First-principles data

orthorhombic La₅RhAu₂ (Pbam) was studied in r2SCAN, where its real dielectric function ε1(633 nm) equals -7.4 and its absorptive part ε2 of the complex permittivity for 633 nm light equals 15.

orthorhombic YPd₇Zn₅ (Imm2) was studied in r2SCAN, where its real dielectric function ε1(633 nm) equals -5.0 and its absorptive part ε2 of the complex permittivity for 633 nm light equals 18.

Within r2SCAN, tetragonal Y₄Rh₃Ir (P4/mmm) is found to have a real dielectric function ε1(633 nm) of -6.3 and an absorptive part ε2 of the complex permittivity for 633 nm light of 9.3.

Within r2SCAN, ScCo2BC (Cmcm) is found to have a real dielectric function ε1(633 nm) of 0.31 and an absorptive part ε2 of the complex permittivity for 633 nm light of 22.

Within r2SCAN, monoclinic SrMg₂Si₂ (P2₁/m) is found to have a real dielectric function ε1(633 nm) of 19 and an absorptive part ε2 of the complex permittivity for 633 nm light of 12.

orthorhombic Rh₆Zn₅In (Immm) was studied in r2SCAN, where its real dielectric function ε1(633 nm) equals 0.34 and its absorptive part ε2 of the complex permittivity for 633 nm light equals 14.

Cr3Si-type Ti₃Hg was studied in r2SCAN, where its real dielectric function ε1(633 nm) equals -8.6 and its absorptive part ε2 of the complex permittivity for 633 nm light equals 21.

orthorhombic Ni₈AlGe₂ (Immm) was studied in r2SCAN, where its real dielectric function ε1(633 nm) equals -11 and its absorptive part ε2 of the complex permittivity for 633 nm light equals 17.

tetragonal LaPd₂SnAs (P4/nmm) was studied in r2SCAN, where its real dielectric function ε1(633 nm) equals -0.48 and its absorptive part ε2 of the complex permittivity for 633 nm light equals 14.

Sr2Ni3AgSb4 (P-4m2) was studied in r2SCAN, where its real dielectric function ε1(633 nm) equals -1.6 and its absorptive part ε2 of the complex permittivity for 633 nm light equals 6.7.

Within r2SCAN, La2Au4InAl3 (P-4m2) is found to have a real dielectric function ε1(633 nm) of -4.4 and an absorptive part ε2 of the complex permittivity for 633 nm light of 17.

orthorhombic Rh₃PdGe₂ (Pmc2₁) was studied in r2SCAN, where its real dielectric function ε1(633 nm) equals -2.1 and its absorptive part ε2 of the complex permittivity for 633 nm light equals 21.

Within r2SCAN, rhombohedral Sc₃Hf₄NbN₈ (R3̄m) is found to have a real dielectric function ε1(633 nm) of -10 and an absorptive part ε2 of the complex permittivity for 633 nm light of 3.0.

Within r2SCAN, tetragonal Ca₆MgIn (I4/mmm) is found to have a real dielectric function ε1(633 nm) of -8.2 and an absorptive part ε2 of the complex permittivity for 633 nm light of 4.7.

Within r²SCAN+rVV10, tetragonal Au₂Se (P4/nmm) is found to have a real dielectric function ε1(633 nm) of 10 and an absorptive part ε2 of the complex permittivity for 633 nm light of 6.7.

Within r2SCAN, rhombohedral Ca₄Zn₃Ge (R3̄m) is found to have a real dielectric function ε1(633 nm) of -5.7 and an absorptive part ε2 of the complex permittivity for 633 nm light of 13.

Within r2SCAN, tetragonal SrCoNiAs₂ (I4̄m2) is found to have a real dielectric function ε1(633 nm) of -2.8 and an absorptive part ε2 of the complex permittivity for 633 nm light of 9.7.

Within r2SCAN, Bi6O8F (R-3) is found to have a real dielectric function ε1(633 nm) of 3.8 and an absorptive part ε2 of the complex permittivity for 633 nm light of 0.58.

monoclinic Li₅SnAs₃ (C2/c) was studied in r2SCAN, where its real dielectric function ε1(633 nm) equals 6.4 and its absorptive part ε2 of the complex permittivity for 633 nm light equals 6.2.

orthorhombic HfCuGaAl (Pmmm) was studied in r2SCAN, where its real dielectric function ε1(633 nm) equals 4.3 and its absorptive part ε2 of the complex permittivity for 633 nm light equals 18.

hexagonal Ga₃Ge (P6₃/mmc) was studied in r2SCAN, where its real dielectric function ε1(633 nm) equals -62 and its absorptive part ε2 of the complex permittivity for 633 nm light equals 18.

Within r2SCAN, tetragonal La₂PdAl₄Ge₂ (I4/mmm) is found to have a real dielectric function ε1(633 nm) of 5.8 and an absorptive part ε2 of the complex permittivity for 633 nm light of 15.

Within r2SCAN, tetragonal Ba₂Al₂Sn₅ (P4/mmm) is found to have a real dielectric function ε1(633 nm) of -16 and an absorptive part ε2 of the complex permittivity for 633 nm light of 23.

orthorhombic Pd₃Pt (Cmmm) was studied in r2SCAN, where its real dielectric function ε1(633 nm) equals -19 and its absorptive part ε2 of the complex permittivity for 633 nm light equals 19.